1. La$_3$BO$_3$S$_3$ in P-1, holes: HSE06 + SOC Seebeck coefficient S at T = 600 K and doping concentration 1e+18 cm⁻³ 625 uV/K, Seebeck coefficient S at T = 600 K and doping concentration 1e+19 cm⁻³ 428 uV/K, Seebeck coefficient S at T = 600 K and doping concentration 1e+20 cm⁻³ 238 uV/K, Seebeck coefficient S at T = 600 K and doping concentration 1e+21 cm⁻³ 88 uV/K
2. ordered Hf$_{0.75}$Zr$_{0.25}$O$_2$ in P-1, electrons: HSE06 + SOC Seebeck coefficient S at T = 600 K and doping concentration 1e+18 cm⁻³ -674 uV/K, Seebeck coefficient S at T = 600 K and doping concentration 1e+19 cm⁻³ -476 uV/K, Seebeck coefficient S at T = 600 K and doping concentration 1e+20 cm⁻³ -282 uV/K, Seebeck coefficient S at T = 600 K and doping concentration 1e+21 cm⁻³ -113 uV/K
3. ordered Hg$_{0.25}$Cd$_{0.75}$S in Pmn2$_1$, electrons: r2SCAN + SOC Seebeck coefficient S at T = 600 K and doping concentration 1e+18 cm⁻³ -331 uV/K, Seebeck coefficient S at T = 600 K and doping concentration 1e+19 cm⁻³ -152 uV/K, Seebeck coefficient S at T = 600 K and doping concentration 1e+20 cm⁻³ -49 uV/K
4. InCl in Cmcm, electrons: HSE06 + SOC Seebeck coefficient S at T = 600 K and doping concentration 1e+18 cm⁻³ -560 uV/K, Seebeck coefficient S at T = 600 K and doping concentration 1e+19 cm⁻³ -363 uV/K, Seebeck coefficient S at T = 600 K and doping concentration 1e+20 cm⁻³ -178 uV/K, Seebeck coefficient S at T = 600 K and doping concentration 1e+21 cm⁻³ -56 uV/K
5. SrGe$_4$O$_9$ in P321, electrons: r2SCAN + SOC Seebeck coefficient S at T = 600 K and doping concentration 1e+18 cm⁻³ -460 uV/K, Seebeck coefficient S at T = 600 K and doping concentration 1e+19 cm⁻³ -266 uV/K, Seebeck coefficient S at T = 600 K and doping concentration 1e+20 cm⁻³ -102 uV/K
6. GaInCu$_2$Te$_4$ in I-42m, electrons: HSE06 + SOC Seebeck coefficient S at T = 600 K and doping concentration 1e+18 cm⁻³ -444 uV/K, Seebeck coefficient S at T = 600 K and doping concentration 1e+19 cm⁻³ -252 uV/K, Seebeck coefficient S at T = 600 K and doping concentration 1e+20 cm⁻³ -97 uV/K
7. Sr$_2$OI$_2$ in Ibam, electrons: HSE06 + SOC Seebeck coefficient S at T = 600 K and doping concentration 1e+18 cm⁻³ -513 uV/K, Seebeck coefficient S at T = 600 K and doping concentration 1e+19 cm⁻³ -318 uV/K, Seebeck coefficient S at T = 600 K and doping concentration 1e+20 cm⁻³ -148 uV/K
8. IrPTe in P2$_1$3, electrons: r2SCAN + SOC (remark: The undoped crystal's own electrons and holes change the coefficient by 10 μV/K or more up to 10¹⁸ per cm³ at 900 K, and the second set's often at heavier doping and lower temperature too. Those values hang on the gap, and on giving electrons and holes the same relaxation time. r2SCAN usually makes a gap too narrow. HSE06 gives these bands a gap of 1.45 eV) Seebeck coefficient S at T = 600 K and doping concentration 1e+18 cm⁻³ -536 uV/K, Seebeck coefficient S at T = 600 K and doping concentration 1e+19 cm⁻³ -340 uV/K, Seebeck coefficient S at T = 600 K and doping concentration 1e+20 cm⁻³ -160 uV/K, Seebeck coefficient S at T = 600 K and doping concentration 1e+21 cm⁻³ -63 uV/K
9. magnesium cyanamide in R-3m, electrons: r2SCAN + SOC Seebeck coefficient S at T = 600 K and doping concentration 1e+18 cm⁻³ -687 uV/K, Seebeck coefficient S at T = 600 K and doping concentration 1e+19 cm⁻³ -489 uV/K, Seebeck coefficient S at T = 600 K and doping concentration 1e+20 cm⁻³ -293 uV/K, Seebeck coefficient S at T = 600 K and doping concentration 1e+21 cm⁻³ -119 uV/K
10. NiAs-type BaO in P63/mmc, holes: r2SCAN + SOC Seebeck coefficient S at T = 600 K and doping concentration 1e+18 cm⁻³ 811 uV/K, Seebeck coefficient S at T = 600 K and doping concentration 1e+19 cm⁻³ 613 uV/K, Seebeck coefficient S at T = 600 K and doping concentration 1e+20 cm⁻³ 416 uV/K, Seebeck coefficient S at T = 600 K and doping concentration 1e+21 cm⁻³ 228 uV/K
11. cuspidine-type Ga$_2$La$_4$O$_9$, holes: HSE06 (remark: The holes are so heavy that they may hop rather than move in bands, which the calculation assumes) Seebeck coefficient S at T = 600 K and doping concentration 1e+18 cm⁻³ 817 uV/K, Seebeck coefficient S at T = 600 K and doping concentration 1e+19 cm⁻³ 619 uV/K, Seebeck coefficient S at T = 600 K and doping concentration 1e+20 cm⁻³ 421 uV/K, Seebeck coefficient S at T = 600 K and doping concentration 1e+21 cm⁻³ 223 uV/K
12. HoTlS$_2$ in R-3m, holes: HSE06 Seebeck coefficient S at T = 600 K and doping concentration 1e+18 cm⁻³ 459 uV/K, Seebeck coefficient S at T = 600 K and doping concentration 1e+19 cm⁻³ 265 uV/K, Seebeck coefficient S at T = 600 K and doping concentration 1e+20 cm⁻³ 103 uV/K